Computed values

| Formula | Symmetry | Theory | Result |
|---|---|---|---|
| Ru2ZrGa | Fm-3m | r2SCAN | ⟨q_Bader⟩(Ru) -0.91 e; ⟨q_Bader⟩(Zr) 1.56 e; ⟨q_Bader⟩(Ga) 0.25 e |
| MgPt2Au8 | C2/m | r2SCAN | ⟨q_Bader⟩(Mg) 1.66 e; ⟨q_Bader⟩(Pt) -0.11 e; ⟨q_Bader⟩(Au) -0.18 e |
| Rb2Pd3S4 | Fmmm | r2SCAN | ⟨q_Bader⟩(Rb) 0.84 e; ⟨q_Bader⟩(Pd) 0.27 e; ⟨q_Bader⟩(S) -0.62 e |
| La3YPd12 | P4/mmm | r2SCAN | ⟨q_Bader⟩(La) 1.47 e; ⟨q_Bader⟩(Y) 1.74 e; ⟨q_Bader⟩(Pd) -0.51 e |
| Tl2MgUSe4 | P2/m | r2SCAN+rVV10 | ⟨q_Bader⟩(Tl) 0.56 e; ⟨q_Bader⟩(Mg) 1.68 e; ⟨q_Bader⟩(U) 1.96 e; ⟨q_Bader⟩(Se) -1.19 e |
| As2Se3 | P-31c | r2SCAN+rVV10 | ⟨q_Bader⟩(As) 0.62 e; ⟨q_Bader⟩(Se) -0.41 e |
| SrMg10Ag2 | Fmmm | r2SCAN | ⟨q_Bader⟩(Sr) 1.26 e; ⟨q_Bader⟩(Ag) -2.62 e |
| Ti3O4 | Fmm2 | r2SCAN+U | ⟨q_Bader⟩(Ti) 1.87 e; ⟨q_Bader⟩(O) -1.40 e |
| Na3CeF7 | Cm | r2SCAN | ⟨q_Bader⟩(Na) 0.91 e; ⟨q_Bader⟩(Ce) 2.64 e; ⟨q_Bader⟩(F) -0.77 e |
| Mn3O2(BO3) | Pbam | r2SCAN+U | ⟨q_Bader⟩(Mn) 1.64 e; ⟨q_Bader⟩(B) 2.41 e; ⟨q_Bader⟩(O) -1.46 e |
| Sc4RhZn2Al | R-3m | r2SCAN | ⟨q_Bader⟩(Sc) 1.45 e; ⟨q_Bader⟩(Rh) -2.26 e; ⟨q_Bader⟩(Zn) -1.16 e; ⟨q_Bader⟩(Al) -1.24 e |
| AcH2Br | P-3m1 | r2SCAN+rVV10 | ⟨q_Bader⟩(Ac) 2.06 e; ⟨q_Bader⟩(H) -0.67 e; ⟨q_Bader⟩(Br) -0.71 e |
| FeCo7 | Cmmm | r2SCAN | ⟨q_Bader⟩(Fe) 0.29 e; ⟨q_Bader⟩(Co) -0.04 e |
| As5Se8 | F-43m | r2SCAN+rVV10 | ⟨q_Bader⟩(As) 0.63 e; ⟨q_Bader⟩(Se) -0.40 e |
| Zr6MnS2 | P-62m | r2SCAN | ⟨q_Bader⟩(Zr) 0.83 e; ⟨q_Bader⟩(Mn) -1.67 e; ⟨q_Bader⟩(S) -1.67 e |
| ZrMn12 | C2 | r2SCAN | ⟨q_Bader⟩(Zr) 1.44 e; ⟨q_Bader⟩(Mn) -0.12 e |
| Tl3Pb2SbS6 | C2/m | r2SCAN+rVV10 | ⟨q_Bader⟩(Tl) 0.59 e; ⟨q_Bader⟩(Pb) 1.05 e; ⟨q_Bader⟩(Sb) 1.67 e; ⟨q_Bader⟩(S) -0.93 e |
| Dy3SbO3 | C2/m | r2SCAN | ⟨q_Bader⟩(Dy) 2.01 e; ⟨q_Bader⟩(Sb) -1.71 e; ⟨q_Bader⟩(O) -1.44 e |
| Mo2B3 | Cmcm | r2SCAN | ⟨q_Bader⟩(Mo) 0.90 e; ⟨q_Bader⟩(B) -0.60 e |
| Nb2MnRu | P4/mmm | r2SCAN | ⟨q_Bader⟩(Nb) 0.92 e; ⟨q_Bader⟩(Mn) -0.63 e; ⟨q_Bader⟩(Ru) -1.21 e |
| RbSb2O4(PO4) | C2/c | r2SCAN | ⟨q_Bader⟩(Rb) 0.90 e; ⟨q_Bader⟩(Sb) 3.14 e; ⟨q_Bader⟩(P) 3.90 e; ⟨q_Bader⟩(O) -1.39 e |
| PbInSeI | R3m | r2SCAN+rVV10 | ⟨q_Bader⟩(Pb) 0.93 e; ⟨q_Bader⟩(In) 0.62 e; ⟨q_Bader⟩(Se) -0.98 e; ⟨q_Bader⟩(I) -0.57 e |
| LTT Pr2NiO4 | - | r2SCAN+U | ⟨q_Bader⟩(Pr) 2.16 e; ⟨q_Bader⟩(Ni) 1.26 e; ⟨q_Bader⟩(O) -1.40 e |
| CaLa2Rh4Sn3 | P-4m2 | r2SCAN | ⟨q_Bader⟩(Ca) 1.24 e; ⟨q_Bader⟩(La) 1.57 e; ⟨q_Bader⟩(Rh) -1.08 e; ⟨q_Bader⟩(Sn) -0.02 e |
| Na3PuV2S6 | C2/m | r2SCAN | ⟨q_Bader⟩(Na) 0.86 e; ⟨q_Bader⟩(Pu) 1.86 e; ⟨q_Bader⟩(V) 1.48 e; ⟨q_Bader⟩(S) -1.23 e |
| Y4Bi2AsTe | P2/m | r2SCAN+rVV10 | ⟨q_Bader⟩(Y) 1.72 e; ⟨q_Bader⟩(Bi) -1.72 e; ⟨q_Bader⟩(As) -1.95 e; ⟨q_Bader⟩(Te) -1.50 e |
| ZnNi4O5 | Immm | r2SCAN+U | ⟨q_Bader⟩(Zn) 1.35 e; ⟨q_Bader⟩(Ni) 1.29 e; ⟨q_Bader⟩(O) -1.30 e |
| Mg3NiIn3Ge2 | P-62m | r2SCAN | ⟨q_Bader⟩(Mg) 1.58 e; ⟨q_Bader⟩(Ni) -1.26 e; ⟨q_Bader⟩(In) -0.07 e; ⟨q_Bader⟩(Ge) -1.64 e |
| Ca5ScAg6 | Cmmm | r2SCAN | ⟨q_Bader⟩(Ca) 1.33 e; ⟨q_Bader⟩(Sc) 1.49 e; ⟨q_Bader⟩(Ag) -1.36 e |
| LaMgPt2Ge2 | P-3m1 | r2SCAN | ⟨q_Bader⟩(La) 1.65 e; ⟨q_Bader⟩(Mg) 1.64 e; ⟨q_Bader⟩(Pt) -1.50 e; ⟨q_Bader⟩(Ge) -0.15 e |
| CsVOCl4 | C2 | r2SCAN+rVV10 | ⟨q_Bader⟩(Cs) 0.89 e; ⟨q_Bader⟩(V) 2.06 e; ⟨q_Bader⟩(O) -0.71 e; ⟨q_Bader⟩(Cl) -0.56 e |
| CaAgVO4 | P2_1/m | r2SCAN | ⟨q_Bader⟩(Ag) 0.68 e; ⟨q_Bader⟩(Ca) 1.63 e; ⟨q_Bader⟩(V) 2.22 e; ⟨q_Bader⟩(O) -1.13 e |